Calculated properties

Within r²SCAN, CuFe2La5 [I4/mcm] is found to have an average QTAIM atomic volume of La of 28.4 Å³, an average QTAIM atomic volume of Fe of 23.9 Å³ and an average QTAIM atomic volume of Cu of 30.2 Å³.
BeB2C2 [Cc] was studied in r²SCAN, where its bulk modulus B_0 equals 184 GPa.
Within r²SCAN+rVV10, AgRh3Ba8 [R-3m] is found to have an average Bader charge of Ba of 0.84 e, an average Bader charge of Rh of -1.76 e and an average Bader charge of Ag of -1.27 e.
Ag3K2RbAs2 [R-3m] was studied in r²SCAN's bands fitted to HSE06's (with spin-orbit coupling), where its band-gap energy of the bands employed, from HSE06 with spin-orbit coupling (SOC) equals 1.54 eV.
Pd5Se [C2/m] was studied in PBEsol+DMFT, where its largest long-lived d-shell local moment in the paramagnetic state equals 0.055 μB, its largest instantaneous d-shell magnetic moment equals 0.710 μB and its quasiparticle mass enhancement equals 1.113.
Ra2AcNbO6 [C2/m] was studied in r²SCAN + SOC, where its valence-band spin splitting equals 0.00 meV, its linear spin-splitting coefficient for holes equals 0.00 eV Å, its SOC-induced conduction-band spin splitting equals 0.00 meV and its conduction band spin splitting parameter α_c equals 0.00 eV Å.
Within r²SCAN, Y6In2BO [Fm-3m] is found to have a lightness in the CIE L*a*b* color space of 76, a color coordinate a* of -6, a b* of 2 and a C* of 6.
Within r²SCAN, the neutral point defect v_Ni in AlNiFeTi [F-43m] (32-atom simulation cell, with respect to the elemental phases) is found to have a defect formation enthalpy ΔH_f of 2.12 eV.
Y2TaN3O [Immm] (at 5 GPa) was studied in vdW-DF3-opt1, where its volume equals 13.2 Å³/atom.
AuK5Cl4 [C2/m] was studied in r²SCAN, where its cell parameter a equals 14.98 Å, its b equals 4.481 Å, its cell length c equals 11.07 Å, its theoretical density equals 2.747 g/cm^3, its average nearest-neighbour interatomic distance equals 3.143 Å and its lattice parameter β (conventional cell) equals 119.7 °.
GeTe2O6 [C2/c] was studied in r²SCAN, where its electron band mass equals 2.40 m_e.
Within HSE, Sn2Cu3Pd4 [C2/m] is found to have a theoretical band-gap energy of 0.00 eV.
Within r²SCAN, Cs4IrS4 [C2/m] (+3% uniaxial strain along [100], other dimensions held) (remark: not the ground state) is found to have a maximum local spin moment of 1.391 μB, a strain energy of 3.128 meV atom⁻¹ and a uniaxial stress (+ tensile, − compressive) of 0.893 GPa.
The 119Sn Mössbauer spectrum of CaSn2O3 [Pnma] was studied in r²SCAN+rVV10, where its Sn Mössbauer isomer shift with respect to CaSnO3 or SnO2 equals 2.50 mm/s, its quadrupole splitting ΔE_Q of Sn equals 2.27 mm/s, its V_zz(Sn) equals -27.0 ×10²¹ V/m² and its Sn-site field-gradient asymmetry parameter equals 0.31.
HfSc2As3 [I4/mmm] was studied in r²SCAN, where its first-neighbor distance r(Hf–As) equals 2.70 Å and its first-neighbor distance r(Sc–As) equals 2.72 Å.
Within HSE, RhCa2SbO6 [P2_1/c] is found to have a theoretical minimum direct band gap of 2.56 eV, a theoretical band-gap energy (incl. SOC) of 2.51 eV and a theoretical minimum vertical band gap in the presence of SOC of 2.51 eV.